compound; symmetry; method; remark; volume dependence of the magnetic moment, ∂ln m/∂ln V; bulk modulus B [GPa]
Pr2Co7B3 (praseodymium cobalt boride); #191; r2SCAN; 4f moments left out; 1.63; 173
Y-Rh-Ir compound Y2RhIr; #123; r2SCAN; -; 4.07; 127
MnBa3Sb2O6; #164; r²SCAN+U; -; 0.37; 76.8
Ni-Pd compound NiPd3; #123; r2SCAN; -; 0.27; 186
Y3Rh8Pd; R3m; r2SCAN; -; 11.1; 162
Y3PdN (yttrium palladium nitride); #63; r2SCAN; -; 0.70; 92.6
ordered Hf0.2Zr0.8Co; #123; r2SCAN; -; 1.66; 136
FeWN2 (iron tungsten nitride); #194; r2SCAN; -; 0.12; 295
Fe3Ir5; Cmmm; r2SCAN; -; 0.74; 275
LaY6Al2; C2/m; r2SCAN; -; -0.08; 44.8
Co-Rh-Zn compound CoRh5Zn4; #123; r2SCAN; -; 0.46; 199
EuGa2Te4 (europium gallium telluride); #66; r²SCAN+rVV10; -; 0.03; 29.6
Ba-Sr-Au compound Ba4Sr2Au; #12; r2SCAN; -; -0.51; 10.2
Gd2Cu2Cd; P4/mbm; r2SCAN; -; 0.13; 70.1
ZrTiSb (zirconium titanium antimonide); #139; r2SCAN; -; 3.53; 118
Pr2Mn3Cu9P7 (praseodymium manganese copper phosphide); #174; r2SCAN; 4f moments left out; 0.42; 115